Simulation summary

Task: estimate the r²SCAN result for Ni2CuAg in F-43m.
Answer: conventional cell volume (Z = 4) 199.4 Å³

Q: What does HSE06 give for delafossite PdCoO2 in R-3m?
A: The conventional cell volume (hexagonal axes, Z = 3) is 121.8 Å³.

Q: What does HSE06 give for Ca2SbN3 in C2/c?
A: The conventional cell volume is 379.3 Å³ and the number of atoms in the cell is 24.

Task: estimate the r²SCAN result for Zr3BS2 in C2/m.
Answer: conventional cell volume (Z = 4) 411.6 Å³

Q: What does HSE06 give for BaDy2PdO5 in P4/mbm?
A: The conventional cell volume is 247.1 Å³ and the number of formula units Z is 2.

Q: What does r²SCAN give for SnSi5 in P3m1?
A: The conventional cell volume (6 atoms) is 134.3 Å³.

Task: estimate the HSE06 result for MnAlTe in F-43m (remark: not the ground state).
Answer: conventional cell volume 301.6 Å³, number of formula units Z 4 and volume per atom 25.14 Å³

Q: What does MACE-MPA-0 (machine-learned potential) give for Mg2SSe in R3m?
A: The conventional cell volume (hexagonal axes) is 605.4 Å³ and the number of atoms in the cell is 24.

Q: What does r²SCAN give for sodium trithiocarbonate in C2/c?
A: The conventional cell volume is 615.4 Å³ and the number of formula units Z is 4.

Task: estimate the rigid-ion Morse (force field) result for nickel germanate in Fd-3m.
Answer: conventional cell volume 567.5 Å³, number of atoms in the cell 56 and volume per atom 10.13 Å³

Task: estimate the r²SCAN result for Hf2NiCu3 in P4mm.
Answer: conventional cell volume (6 atoms) 87.66 Å³ and volume per atom 14.61 Å³

Q: What does r²SCAN give for Ba4Cu3Mn2O4S4 in Ibam?
A: The conventional cell volume (68 atoms) is 1217 Å³ and the volume per atom is 17.89 Å³.

Task: estimate the MACE-MPA-0 (machine-learned potential) result for Eu2Pt2Al5Ga in Amm2.
Answer: conventional cell volume (20 atoms) 401.9 Å³ and volume per atom 20.09 Å³

Q: What does r2SCAN+U give for Na2Mn3F12 in P2?
A: The conventional cell volume (17 atoms) is 220.8 Å³ and the volume per atom is 12.99 Å³.

Q: What does r2SCAN+SOC give for Na2AgTlBr5Cl in P1?
A: The conventional cell volume (Z = 1) is 287.9 Å³.

Q: What does SevenNet-0 (machine-learned potential) give for BaCuMnTe3 in P2_1/m?
A: The conventional cell volume (Z = 2) is 357.0 Å³ and the volume per atom is 29.75 Å³.